DFT results

glassy In–Ga–Sn–O (22.4 at.% In, 12.9 at.% Ga, 3.9 at.% Sn and 60.8 at.% O) was studied in r²SCAN+rVV10 (remark: a learned potential made the glass; this method failed its lab check; its conductivities tend to be low), where its thermal conductivity at 300 K from Allen-Feldman theory equals 0.798 W/(m K) and its α(300 K) equals 0.319 mm²/s.
glassy Hf–Zr–Al–Ta–O (14.9 at.% Hf, 10.8 at.% Zr, 5.4 at.% Al, 2.7 at.% Ta and 66.2 at.% O) was studied in r²SCAN+rVV10 (remark: a learned potential made the glass; this method failed its lab check; its conductivities tend to be low), where its thermal conductivity at 300 K from Allen-Feldman theory equals 0.875 W/(m K) and its α(300 K) equals 0.348 mm²/s.